First-principles data

Ti3Ni, (001) film, about 8 Å thick, with Pt for the outermost Ni; v2-sregTM; total magnetic moment per atom 0.16 μB/atom